Computed values

Q: What does DFT (r2SCAN) give for Ba6Zn2N (P21/c)?
A: The local magnetic moment on N is 0.03 μ_B.

Q: What does r²SCAN+SOC give for strontium magnesium tetrafluoride (P21)?
A: The valence-band spin splitting Δv is 0.00 meV and the spin-orbit-induced spin splitting in the conduction band is 0.00 meV.

Q: What does dielectric-dependent PBE0 give for 4H-SiC covered by Hf0.9Be0.1O1.9 (remark: a learned potential made the glass)?
A: The computed insulator band gap is 6.090 eV.

Q: What does DFT (r2SCAN) give for Y3Ni8Rh (R-3m)?
A: The magnetic moment is 0.18 Bohr magnetons per atom.

Task: estimate the SevenNet-0 (machine-learned potential) result for tantalum(IV) oxide (P-3m1) (remark: doubtful: it includes the strain energy of another functional's geometry).
Answer: formation energy from the elements -2.37 eV per atom

Q: What does DFT (r2SCAN) give for NdScO3 (Pnma)?
A: The rms vibrational amplitude of O in the a direction at 298 K is 0.078 Å, the root mean square displacement (RMSD) of O along the crystallographic b axis at 298 K is 0.083 Å and the O c-axis RMS displacement at 298 K is 0.079 Å.

Q: What does DFT (r2SCAN) give for 1T-zirconium(IV) sulfide (P-3m1)?
A: The fixed-lattice dE_VBM/dT at 300 K is 0.06 meV/K, the shift of the valence band top due to zero-point vibrations in a fixed cell is 65 meV and the valence band edge shift at 300 K (fixed lattice) is 68 meV.

Q: What does DFT (r2SCAN) give for KBa3IrO6 (R-3c)?
A: The splitting between the top valence band and the next same-spin band is 0.00 eV.